Computed values

Calculations on AsAuBa2 (Fm-3m) with hybrid DFT (HSE06) yield a unit cell volume (Z = 4) of 511.0 Å³ and a volume per atom of 31.94 Å³.
With DFT (PBEsol), we obtain for GaMgScSe4 (P222) a unit cell volume of 187.6 Å³ and a number of atoms in the cell of 7.
Calculations on Ru5Si3 (P6_3/mcm) with PET-OMat-S (machine-learned potential) yield a unit cell volume of 215.2 Å³ and a number of formula units Z of 2.
Calculations on TiTaNb2C4 (R-3m) with DFT (r2SCAN) yield a unit cell volume (hexagonal axes, Z = 3) of 262.8 Å³.